Computed values

Within r2SCAN, harmonic, YLi$_4$Ge$_2$ in #136 is found to have a highest phonon at Γ without the LO shift by r2SCAN of 456 cm⁻¹, a lowest optical phonon at Γ (negative if imaginary) by r2SCAN of 70 cm⁻¹, a top of the phonon spectrum by r2SCAN of 468 cm⁻¹ and a lowest phonon among the waves that double the cell (negative if imaginary) by r2SCAN of 18 cm⁻¹.